Calculated properties

Ca2NiPtP2 [#26], interstitial Na (Na(i))
functional: DFT (r2SCAN)
binding energy (BE) of one additional Na atom: -1.84 eV
voltage on addition of one Na atom: -1.84 V
effective volume of one added sodium atom: 11.6 Å3
M_tot(host cell + one Na atom) − M_tot(host cell): 0.00 μB